tetragonal Sr3Al2O6 (tristrontium aluminate) [I4/mmm, tetragonal] / G₀W₀@r2SCAN, before the exciton / computed QP gap Eg (G₀W₀, no e–h interaction) 4.54 eV
KSnS3 [P-1] / G₀W₀@r2SCAN, before the exciton / computed QP gap Eg (G₀W₀, no e–h interaction) 2.82 eV
alpha-vanadium pentoxide [Pmmn, orthorhombic] / G₀W₀@r2SCAN, before the exciton / computed QP gap Eg (G₀W₀, no e–h interaction) 3.38 eV
Ba3AlS4Cl [Pnma] / G₀W₀@r2SCAN, before the exciton / computed QP gap Eg (G₀W₀, no e–h interaction) 5.05 eV